At the MACE-MPA-0 (machine-learned potential) level, La6Zr3O2 (space group I4/mmm) shows a lowest optical phonon at the zone centre (negative if imaginary) of 19.19 cm⁻¹. According to HSE06 hybrid DFT, HfPdAgAl (space group F-43m) has a density of states within about 0.4 eV of the Fermi level of 0.314 states/eV per atom. According to r2SCAN meta-GGA, Mg3Ir3Zn2B (space group P-62m) has a reflectance (450 nm) of 47 %, a reflectance (550 nm) of 48 %, a reflectance (633 nm) of 48 % and a reflectance (650 nm) of 47 %. At the r2SCAN + spin-orbit coupling level, hole carriers in hexagonal CaAl2O4 shows a highest power factor over relaxation time (300 K) of 5.4 ×10¹⁰ W/(m K² s). At the N12 level, CaAc2O4 (space group I4/mmm) shows a lowest optical phonon at the zone centre (negative if imaginary) of -117.3 cm⁻¹. At the r2SCAN + spin-orbit coupling level, hole carriers in Sr2P2O7 (space group Pnma) shows a Seebeck coefficient at 300 K (doping 1e+18 per cm³) of 662 μV/K, a Seebeck coefficient at 300 K (doping 1e+19 per cm³) of 464 μV/K, a Seebeck coefficient at 300 K (doping 1e+20 per cm³) of 266 μV/K and a Seebeck coefficient at 300 K (doping 1e+21 per cm³) of 78 μV/K. At the HSE06 with r2SCAN's spin-orbit shift level, the BiTeBr/WSi2N4 vdW heterojunction shows a theoretical lower sheet's gap of 2.73 eV. According to r2SCAN+U, NiU2O6 (space group P321) has a magnetisation of 0.065 T. According to r2SCAN meta-GGA, RhAg7 (space group Fm-3m) has an interband ε2 (0.5 eV) of 37, an interband ε2 (0.75 eV) of 29, an interband ε2 (1 eV) of 49, an interband ε2 (1.25 eV) of 32, an interband ε2 (1.5 eV) of 37 and an interband ε2 (2 eV) of 20. At the HSE06 + spin-orbit coupling level, negative charge carriers (e⁻) in beta-V2O5 shows a Seebeck coefficient at 300 K (doping 1e+18 per cm³) of -589 μV/K, a Seebeck coefficient at 300 K (doping 1e+19 per cm³) of -391 μV/K, a Seebeck coefficient at 300 K (doping 1e+20 per cm³) of -195 μV/K and a Seebeck coefficient at 300 K (doping 1e+21 per cm³) of -62 μV/K. At the r2SCAN and HSE06 level, LaRuF6 (space group Fm-3m) (remark: has imaginary modes) shows a highest polar longitudinal frequency of 617 cm-1. At the r2SCAN meta-GGA level, Sr2GeN2 (space group Cmce) shows an electrons per atom (filled shells, Ge 4s) of 1.3, a band centre from the Fermi level (filled shells, Ge 4s) of -8.35 eV, an electrons per atom (filled shells, Ge 4p) of 2.0, a band centre from the Fermi level (filled shells, Ge 4p) of -3.34 eV, an electrons per atom (filled shells, N 2p) of 4.5 and a band centre from the Fermi level (filled shells, N 2p) of -2.52 eV. At the r2SCAN meta-GGA level, ZrNi6Ge6 (space group P6/mmm) shows a colour CIELAB (L*) of 78, a colour CIELAB (a*) of -3, a colour CIELAB (b*) of 7 and a colour CIELAB (C*) of 8. At the r2SCAN meta-GGA level, Y4Ni3Ge (space group Pmm2) shows a bulk modulus of 80 GPa. At the r2SCAN meta-GGA level, Ca3Ir2Si3 (space group Cmcm) shows a colour CIELAB (L*) of 73, a colour CIELAB (a*) of -2, a colour CIELAB (b*) of 2 and a colour CIELAB (C*) of 3. At the r2SCAN+rVV10 level, YH2Br (space group P-3m1) shows a volume of 16 Å³/atom.